## orthorhombic Cd2HgSeS2 [Cmc2_1, #36]
G0W0 from r²SCAN, with spin-orbit coupling where it matters, averaged at 300 K, over all directions results
mean hole mass by G0W0: 1.00 mₑ